First-principles data

ordered Mg₀.₅Zn₀.₅Se (space group R3m, no. 160)
functional: r²SCAN+rVV10 and r²SCAN
electron Frohlich coupling: 0.520
electron polaron binding: 18 meV
electron polaron mass: 0.17 m_e
hole Frohlich coupling: 1.16
hole polaron binding: 41 meV
hole polaron mass: 0.94 m_e